DFT results

At the r2SCAN level, the (001) surface of Na2BeSiO4 in P21/c shows an E$_{ad}$ of H$_{2}$O on a metal(loid) cation of -0.79 eV, an E$_{ad}$ of NH$_{3}$ on a metal(loid) cation of -0.65 eV and an E$_{ads}$(H$_{2}$O) − E$_{ads}$(NH$_{3}$) on a metal or metalloid ion of -0.14 eV.